Ca3Ni2PdPt6 in R-3m, no. 166 / DFT (r2SCAN) / sizes of spin moments (with spin-orbit coupling, Ni) 0.63 μB
Cl12Tl5V2 in P-1, no. 2 / r2SCAN+U+rVV10 / sizes of spin moments (with spin-orbit coupling, V) 1.51 μB
CoRuSnV in F-43m, no. 216 / DFT (r2SCAN) / sizes of spin moments (with spin-orbit coupling, V) 0.57 μB / sizes of spin moments (with spin-orbit coupling, Co) 1.57 μB / net spin moment (with spin-orbit coupling) 2.01 μB per formula unit
Cs2Co2PtSe4 in Fmmm / r2SCAN+rVV10 / sizes of spin moments (with spin-orbit coupling, Co) 1.21 μB
O6Sr2WY in C2/m, no. 12 / r2SCAN+U / sizes of spin moments (with spin-orbit coupling, W) 0.41 μB
CKO5Pu in P63/mmc, no. 194 / DFT (r2SCAN) / sizes of spin moments (with spin-orbit coupling, Pu) 2.33 μB
NiAlAm3S7 in P63 / DFT (r2SCAN) / sizes of spin moments (with spin-orbit coupling, Ni) 1.28 μB / sizes of spin moments (with spin-orbit coupling, Am) 5.69 μB / net spin moment (with spin-orbit coupling) 17.53 μB per formula unit
ScSe3U in Cmcm, no. 63 / DFT (r2SCAN) / sizes of spin moments (with spin-orbit coupling, U) 2.44 μB
Fe2Ni9Sb in P4/mmm, no. 123 / DFT (r2SCAN) / sizes of spin moments (with spin-orbit coupling, Fe) 3.23 μB
MnIr5Al4 in P4/mmm / DFT (r2SCAN) / sizes of spin moments (with spin-orbit coupling, Mn) 3.92 μB
As2FeIrSr in I-4m2, no. 119 / DFT (r2SCAN) / sizes of spin moments (with spin-orbit coupling, Fe) 2.84 μB
NpO4Rb2 in I4/mmm, no. 139 / r2SCAN+U / sizes of spin moments (with spin-orbit coupling, Np) 0.90 μB
Ru3Si5U2 in C2/c, no. 15 / DFT (r2SCAN) / sizes of spin moments (with spin-orbit coupling, U) 1.92 μB
CeHTe in P63/mmc / DFT (r2SCAN) / sizes of spin moments (with spin-orbit coupling, Ce) 0.93 μB
Ba3Ir2MgO9 in P-3m1, no. 164 / DFT (r2SCAN) / sizes of spin moments (with spin-orbit coupling, Ir) 0.71 μB
NpO6ScSr2 in P21/c, no. 14 / DFT (r2SCAN) / sizes of spin moments (with spin-orbit coupling, Np) 1.67 μB
Cl6H2Pu in C2/c, no. 15 / r2SCAN+rVV10 / sizes of spin moments (with spin-orbit coupling, Pu) 3.60 μB / net spin moment (with spin-orbit coupling) 3.86 μB per formula unit
FeRhSb4 in P-1, no. 2 / DFT (r2SCAN) / sizes of spin moments (with spin-orbit coupling, Fe) 1.90 μB
LuO6Sr2U in Fm-3m, no. 225 / r2SCAN+U / sizes of spin moments (with spin-orbit coupling, U) 0.82 μB
BaUPO2 in Cmcm / DFT (r2SCAN) / sizes of spin moments (with spin-orbit coupling, U) 0.75 μB
Cs2CmNb2O7 in Cmcm, no. 63 / DFT (r2SCAN) / sizes of spin moments (with spin-orbit coupling, Cm) 6.26 μB
F6MnSrTl2 in Pmmn, no. 59 / r2SCAN+U / sizes of spin moments (with spin-orbit coupling, Mn) 4.23 μB / net spin moment (with spin-orbit coupling) 5.00 μB per formula unit
Cl9Cs3Li2Pu in P-3m1, no. 164 / r2SCAN+U / sizes of spin moments (with spin-orbit coupling, Pu) 3.67 μB / net spin moment (with spin-orbit coupling) 3.84 μB per formula unit
AuCrSrTe3 in P21/m, no. 11 / r2SCAN+rVV10 / sizes of spin moments (with spin-orbit coupling, Cr) 3.25 μB